Calculated properties

With r2SCAN meta-GGA, we obtain for intermetallic Zr₂Pt₉Ag in No. 123 a mean Bader basin volume (Zr) of 11.3 Å³, a mean Bader basin volume (Pt) of 17.4 Å³ and a mean Bader basin volume (Ag) of 13.9 Å³.
Calculations on nickel rhodium telluride (Ni₂RhTe₃) in No. 11 with r2SCAN+rVV10 yield a mean Bader basin volume (Ni) of 12.2 Å³, a mean Bader basin volume (Rh) of 16.5 Å³ and a mean Bader basin volume (Te) of 28.8 Å³.
With r2SCAN+rVV10, we obtain for rubidium samarium erbium sulfide (Rb₃SmEr₂S₆) in No. 12 a mean Bader basin volume (Rb) of 27.0 Å³, a mean Bader basin volume (Sm) of 17.8 Å³, a mean Bader basin volume (Er) of 15.0 Å³ and a mean Bader basin volume (S) of 32.4 Å³.
Calculations on intermetallic HfPdAuZn in No. 216 with r2SCAN meta-GGA yield a mean Bader basin volume (Hf) of 12.9 Å³, a mean Bader basin volume (Pd) of 19.3 Å³, a mean Bader basin volume (Au) of 21.9 Å³ and a mean Bader basin volume (Zn) of 12.9 Å³.
With r2SCAN meta-GGA, we obtain for MgMnIr2 in P4/mmm a mean Bader basin volume (Mg) of 4.6 Å³, a mean Bader basin volume (Mn) of 9.7 Å³ and a mean Bader basin volume (Ir) of 21.1 Å³.
Calculations on lead gold bromide (Pb₂AuBr₆) in No. 14 with r2SCAN+rVV10 yield a mean Bader basin volume (Pb) of 24.6 Å³, a mean Bader basin volume (Au) of 21.0 Å³ and a mean Bader basin volume (Br) of 33.2 Å³.
With r2SCAN meta-GGA, we obtain for intermetallic Hf₆Zn₅Ga in No. 71 a mean Bader basin volume (Hf) of 16.7 Å³, a mean Bader basin volume (Zn) of 18.3 Å³ and a mean Bader basin volume (Ga) of 20.7 Å³.
Calculations on lanthanum yttrium tin oxide (La₂Y₄Sn₃O₂) in No. 139 with r2SCAN meta-GGA yield a mean Bader basin volume (La) of 26.3 Å³, a mean Bader basin volume (Y) of 16.5 Å³, a mean Bader basin volume (Sn) of 44.8 Å³ and a mean Bader basin volume (O) of 15.2 Å³.
With r2SCAN meta-GGA, we obtain for intermetallic PuPd₆Hg in No. 123 a mean Bader basin volume (Pu) of 17.0 Å³, a mean Bader basin volume (Pd) of 16.6 Å³ and a mean Bader basin volume (Hg) of 18.1 Å³.
Calculations on SrMgZn2 in P63/mmc with r2SCAN meta-GGA yield a mean Bader basin volume (Sr) of 23.2 Å³, a mean Bader basin volume (Mg) of 10.1 Å³ and a mean Bader basin volume (Zn) of 33.9 Å³.
With r2SCAN+rVV10, we obtain for BaPb2Sb2 in R-3m a mean Bader basin volume (Ba) of 29.6 Å³, a mean Bader basin volume (Pb) of 32.7 Å³ and a mean Bader basin volume (Sb) of 43.2 Å³.
Calculations on Ni3Cr2Ti(PO4)6 in R3 with r2SCAN+U yield a mean Bader basin volume (Ni) of 8.3 Å³, a mean Bader basin volume (Cr) of 8.5 Å³, a mean Bader basin volume (Ti) of 6.8 Å³, a mean Bader basin volume (P) of 2.8 Å³ and a mean Bader basin volume (O) of 14.5 Å³.
With r2SCAN+rVV10, we obtain for Cs2SnS3 in C2/m a mean Bader basin volume (Cs) of 39.8 Å³, a mean Bader basin volume (Sn) of 19.0 Å³ and a mean Bader basin volume (S) of 38.2 Å³.
With r2SCAN meta-GGA, we obtain for intermetallic Fe₃Co₄Zn in No. 123 a mean Bader basin volume (Fe) of 10.8 Å³, a mean Bader basin volume (Co) of 11.8 Å³ and a mean Bader basin volume (Zn) of 11.1 Å³.
With r2SCAN meta-GGA, we obtain for intermetallic Ti₅VIr₆ in No. 71 a mean Bader basin volume (Ti) of 8.7 Å³, a mean Bader basin volume (V) of 10.3 Å³ and a mean Bader basin volume (Ir) of 20.5 Å³.
With r2SCAN meta-GGA, we obtain for intermetallic Sr₂MgZn₆ in No. 164 a mean Bader basin volume (Sr) of 20.0 Å³, a mean Bader basin volume (Mg) of 10.8 Å³ and a mean Bader basin volume (Zn) of 23.7 Å³.
With r2SCAN meta-GGA, we obtain for potassium barium oxide (K₁₄Ba₂O₉) in No. 147 a mean Bader basin volume (K) of 21.9 Å³, a mean Bader basin volume (Ba) of 28.8 Å³ and a mean Bader basin volume (O) of 22.8 Å³.
With r2SCAN+rVV10, we obtain for Sr₆P₃O₂ in No. 139 a mean Bader basin volume (Sr) of 19.5 Å³, a mean Bader basin volume (P) of 43.7 Å³ and a mean Bader basin volume (O) of 17.4 Å³.
With r2SCAN meta-GGA, we obtain for NiCo4S8 in F-43m a mean Bader basin volume (Ni) of 12.5 Å³, a mean Bader basin volume (Co) of 8.9 Å³ and a mean Bader basin volume (S) of 19.2 Å³.
With r2SCAN meta-GGA, we obtain for francium cadmium hydride (Fr₂CdH₄) in No. 62 a mean Bader basin volume (Fr) of 44.9 Å³, a mean Bader basin volume (Cd) of 24.6 Å³ and a mean Bader basin volume (H) of 14.9 Å³.
With r2SCAN+rVV10, we obtain for C₁₀H₈Cl₂N₂S₂Si in No. 2 a mean Bader basin volume (N) of 12.1 Å³, a mean Bader basin volume (H) of 6.3 Å³, a mean Bader basin volume (Si) of 4.1 Å³, a mean Bader basin volume (C) of 10.4 Å³, a mean Bader basin volume (S) of 28.5 Å³ and a mean Bader basin volume (Cl) of 32.0 Å³.
Calculations on barium manganese selenide (Ba₂MnSe₃) in No. 63 with r2SCAN+rVV10 yield a mean Bader basin volume (Ba) of 28.4 Å³, a mean Bader basin volume (Mn) of 15.4 Å³ and a mean Bader basin volume (Se) of 40.3 Å³.
Calculations on C8H6N4O2 in P21/c with r2SCAN+rVV10 yield a mean Bader basin volume (C) of 9.3 Å³, a mean Bader basin volume (H) of 5.1 Å³, a mean Bader basin volume (O) of 17.1 Å³ and a mean Bader basin volume (N) of 12.3 Å³.
With r2SCAN+rVV10, we obtain for sodium barium tin sulfide (Na₂BaSnS₄) in No. 121 a mean Bader basin volume (Na) of 10.1 Å³, a mean Bader basin volume (Ba) of 28.2 Å³, a mean Bader basin volume (Sn) of 17.5 Å³ and a mean Bader basin volume (S) of 35.8 Å³.
With r2SCAN+rVV10, we obtain for Cr₂(NH₃)₆(NH₂)₃I₃ in No. 194 a mean Bader basin volume (Cr) of 8.4 Å³, a mean Bader basin volume (N) of 14.9 Å³, a mean Bader basin volume (H) of 4.2 Å³ and a mean Bader basin volume (I) of 54.1 Å³.
With r2SCAN meta-GGA, we obtain for SrCaSiS₄ in No. 11 a mean Bader basin volume (Sr) of 19.2 Å³, a mean Bader basin volume (Ca) of 13.7 Å³, a mean Bader basin volume (Si) of 5.3 Å³ and a mean Bader basin volume (S) of 31.6 Å³.
Calculations on vanadium molybdenum boride (V₂MoB₄) in No. 71 with r2SCAN meta-GGA yield a mean Bader basin volume (V) of 8.9 Å³, a mean Bader basin volume (Mo) of 11.2 Å³ and a mean Bader basin volume (B) of 8.2 Å³.
Calculations on Y2Pd4InGa3 in P-4m2 with r2SCAN meta-GGA yield a mean Bader basin volume (Y) of 16.2 Å³, a mean Bader basin volume (Pd) of 22.0 Å³, a mean Bader basin volume (In) of 19.5 Å³ and a mean Bader basin volume (Ga) of 16.5 Å³.
With r2SCAN meta-GGA, we obtain for lithium terbium yttrium selenide (Li₃Tb₂YSe₆) in No. 12 a mean Bader basin volume (Li) of 4.1 Å³, a mean Bader basin volume (Tb) of 16.6 Å³, a mean Bader basin volume (Y) of 14.9 Å³ and a mean Bader basin volume (Se) of 36.5 Å³.
With r2SCAN meta-GGA, we obtain for intermetallic TaIrZn in No. 63 a mean Bader basin volume (Ta) of 13.4 Å³, a mean Bader basin volume (Ir) of 21.5 Å³ and a mean Bader basin volume (Zn) of 12.1 Å³.
With r2SCAN meta-GGA, we obtain for TiMnNi₂Ir₂Al₂ in No. 115 a mean Bader basin volume (Ti) of 8.7 Å³, a mean Bader basin volume (Mn) of 10.2 Å³, a mean Bader basin volume (Ni) of 13.6 Å³, a mean Bader basin volume (Ir) of 24.4 Å³ and a mean Bader basin volume (Al) of 5.5 Å³.
With r2SCAN meta-GGA, we obtain for intermetallic Sc₂Zn₆Sn₃ in No. 189 a mean Bader basin volume (Sc) of 13.8 Å³, a mean Bader basin volume (Zn) of 16.3 Å³ and a mean Bader basin volume (Sn) of 29.1 Å³.